DFT results

V3Cr3C (space group #227) by r2SCAN (remark: metallic, and in good metals electrons carry most of the heat) -> Pugh ratio (K/G) 1.88, compressional wave velocity 8.14 km s⁻¹, transverse acoustic velocity 4.54 km s⁻¹, mean acoustic wave velocity 5.06 km s⁻¹, Debye temperature θ_D 668 K, amorphous limit of the lattice thermal conductivity 1.9 W/(m·K)
Ba2YbReO6 (space group Fm-3m), (111) surface, ending in Yb over BaO3 and, on the other side, ending in BaO3 over Re by r2SCAN -> γ_avg 1.25 J m-2, average isotropic surface stress (positive = tensile) 1.2 N/m
V2CuAl (space group #123) by r2SCAN -> magnitude of the Cu quadrupole coupling constant 28.3 MHz, highest Cu NQR frequency 14.2 MHz, electric field gradient V_zz at Al -2.18 ×10²¹ V/m², Al-site field-gradient asymmetry parameter 0.00, magnitude of the Al quadrupole coupling constant 7.74 MHz, highest Al NQR frequency 2.32 MHz
K5PaSe5 (space group #12) by r2SCAN+rVV10 -> V/N 34.5 Å^3/atom
MnTiSe4 (space group C2/m) by r2SCAN+rVV10 -> site-projected magnetic moment of Mn 3.26 μB, site-projected magnetic moment of Ti 0.09 μB
RbFe(SeO3)(SeO4) (space group #166) by r2SCAN+U -> valence-band hole effective mass within the ab plane 4.1 m_e, hole mass parallel to the c-axis 42 m_e
ThRu2GeSi (space group I4mm) by r2SCAN -> reflectivity for light of wavelength 450 nm 43 %, reflectivity for light of wavelength 550 nm 44 %, reflectivity for light of wavelength 633 nm 45 %, reflectivity for light of wavelength 650 nm 44 %
NiAs-type CoSe by r2SCAN -> dominant Raman mode frequency 157 cm-1
Pd2PtIn (space group #59) by r2SCAN -> unscreened Drude plasma energy 4.91 eV, lowest unscreened intraband plasma energy over electric-field directions 4.67 eV, plasmonic quality factor −ε_1/ε_2 at 633 nm 0.42, percentage of solar radiation absorbed by an opaque slab 36 %, fraction of daylight transmitted by a 10-nm-thick film 26 %, hyperbolic bandwidth 0.00 eV
SiO2(100) (P41212)/NdSe2(100) by r2SCAN+rVV10 -> closest atomic contact across the interface 2.16 Å
Sr8P5F (space group #82) by r2SCAN+rVV10 -> conduction-band effective mass parallel to the ab plane 0.65 m_e, electron m* (∥ c) 0.23 m_e
CH4BaN6O4 (space group P-1) by r2SCAN+rVV10 -> E_f -0.70 eV per atom
amorphous As27Ge25Te48 by r2SCAN+rVV10 (remark: a learned potential made the glass) -> mass density ρ_m 5.234 g/cc, Young's modulus of elasticity 23.506 GPa, mean coordination number 2.797, average bond length 2.609 Å, formation energy 0.071 eV per atom
AgCd2AlO4 (space group #121) by PBEsol -> V/N 14.2 Å^3/atom
CeIr3Si2 (space group #191) by r2SCAN -> nearest-neighbour Ir–Si distance 2.44 Å, nearest-neighbour Ce–Si distance 3.23 Å
VNiAl (space group #63) by r2SCAN -> elastic constant C11 189 GPa, elastic constant C12 136 GPa, elastic constant C13 146 GPa, elastic constant C22 295 GPa, elastic constant C23 45.2 GPa, elastic constant C33 266 GPa
Ag3SbS4 (space group #31), free holes by HSE06 with spin–orbit coupling -> largest ratio of power factor to scattering time at 300 K with a thermopower of at least 100 μV/K in magnitude 9.1 ×10¹⁰ W/(m K² s)
ThSnCl6 (space group #163) by r2SCAN+rVV10 shifted to the HSE06 gap -> real part of the refractive index at 589 nm with the electric field perpendicular to c 2.00, refractive index n_c at 589 nm 2.03
ZrTaVO6 (space group #102), at a temperature of 600 K by r2SCAN+U -> lattice thermal conductivity along the a axis within a single 100 nm grain 3.2 W/(m·K), lattice contribution to the thermal conductivity along b within one grain of size 100 nm 3.2 W/(m·K), single-grain lattice thermal conductivity κ_l (c axis, 100 nm grain) 2.8 W/(m·K)
amorphous Fe41Co38P21 alloy by r2SCAN (remark: a learned potential made the glass) -> harmonic c_V at 500 K 0.464 J/(g K), harmonic c_V at 600 K 0.470 J/(g K)
V4I3Br5 (space group #8) by LDA (remark: not the ground state; doubtful: it includes the strain energy of another functional's geometry) -> E_f -0.99 eV per atom
Mn4CoPb2 (space group I4/mcm) by r2SCAN -> shear elastic modulus 28 GPa, Young's modulus of elasticity 72 GPa
VMnNi2 (space group #123) by r2SCAN -> normalized volume derivative of the magnetic moment, (V/M)(dM/dV) 1.30, bulk modulus (K) 167 GPa
Na2MnV2Se6 (space group C2/m) by r2SCAN -> mean atoms-in-molecules (AIM) charge on Na 0.86 e, mean atoms-in-molecules (AIM) charge on Mn 1.19 e, mean atoms-in-molecules (AIM) charge on V 1.41 e, mean atoms-in-molecules (AIM) charge on Se -0.95 e
Li4NI (space group #129) by PET-MAD-S 1.6+D3(BJ) (machine-learned potential) (remark: without LO-TO splitting) -> ω_max(Γ) 727 cm-1
MgPd2In2 (space group #127) by r2SCAN -> CIE L* 85, a* (CIELAB colour) -1, color parameter b* -1, C* (CIELAB color) 2
Ag2InBS4 (space group #82) by r2SCAN with spin–orbit coupling -> spin-orbit-induced spin splitting in the valence band 23 meV, spin splitting of the conduction band 0.00 meV
Sr8Ir4Co3Pt (space group #160) by PBEsol+DMFT -> calculated band gap 0.00 eV
KS2 (space group #122) by r2SCAN+rVV10 -> occupation n_3p per K atom 6.0, normalized first moment of the occupied K 3p projected density of states about the VBM -13.07 eV, occupation n_3p per S atom 4.5, normalized first moment of the occupied S 3p projected density of states about the VBM -2.70 eV
elpasolite Cs2NaSmCl6 by r2SCAN+rVV10 -> occupation n_5p per Cs atom 6.0, normalized first moment of the occupied Cs 5p projected density of states about the VBM -5.85 eV, occupation n_5d per Sm atom 1.7, occupation n_3p per Cl atom 5.6, normalized first moment of the occupied Cl 3p projected density of states about the VBM -0.92 eV
CaAgPdF6 (space group #15) by r2SCAN -> nearest-neighbour Pd–F distance 1.98 Å, nearest-neighbour Ca–F distance 2.22 Å, nearest-neighbour Ag–F distance 2.28 Å
Sr3La3Zn2RuO12 (space group #8) by r2SCAN -> m_e* (2° from [100]) 5.7 m_e, electron mass 2° off the ab-plane normal 25 m_e, electron m* (∥ b) 26 m_e